Simulation summary

formula & symmetry & system & theory & remark & result \\
\hline
monoclinic AgZnPO$_4$ & P2$_1$, monoclinic & - & r2SCAN meta-GGA & - & mean Bader charge on silver atoms 0.73 e; mean Bader charge on zinc atoms 1.39 e; mean Bader charge on phosphorus atoms 3.87 e; mean Bader charge on oxygen atoms -1.50 e \\
P-4m2 AlInAs2(100) [zincblende (110)] on Fm-3m Rb2SnCl6(110) & - & - & r2SCAN+rVV10 & - & ideal work of separation 0.73 J/m^2; shortest nearest-neighbor distance across the interface 2.19 Å; interfacial dipole energy 0.95 eV \\
Fm-3m SrSe(100) on I-42d SiO2(001) & - & - & r2SCAN+rVV10 with HSE06 band edges & - & hole barrier from the film into the substrate 3.95 eV; electron barrier from the substrate into the film -0.938 eV \\
colusite Cu$_{13}$Ge$_3$WS$_{16}$ & - & at 300 K & r2SCAN meta-GGA & - & Λ$_{median}$ of heat-carrying phonons 93 nm; median velocity of the phonons responsible for heat conduction 2.4 km/s; median relaxation time of heat-carrying phonons 41 ps \\
(310)-oriented orthorhombic HfTiN surface & Cmmm, orthorhombic & - & r2SCAN meta-GGA & - & work function φ 3.68 eV \\
orthorhombic YWN$_3$ & Pmc2$_1$, orthorhombic & - & r2SCAN meta-GGA & - & volume per atom 13.0 Å³ per atom \\
orthorhombic Bi$_2$W$_2$O$_9$ & Pbcn, orthorhombic & O self-interstitial & r2SCAN with HSE06 band edges & further charges may be stable & (+4/+3) defect level above the top of the valence band 0.39 eV; (+4/+3) defect level below the bottom of the conduction band 3.17 eV; (+3/+2) defect level above the top of the valence band 0.50 eV; (+3/+2) defect level below the bottom of the conduction band 3.07 eV; (+2/+1) defect level above the top of the valence band 0.78 eV; (+2/+1) defect level below the bottom of the conduction band 2.79 eV \\
monoclinic Mg$_3$Hf$_2$TiN$_6$ & C2/m, monoclinic & - & r2SCAN meta-GGA & - & band gap pressure coefficient -4.7 meV/GPa; calculated band gap volume deformation potential 0.95 eV; calculated rate of change of the minimum vertical gap with the natural logarithm of volume 0.07 eV; bulk modulus B 200 GPa \\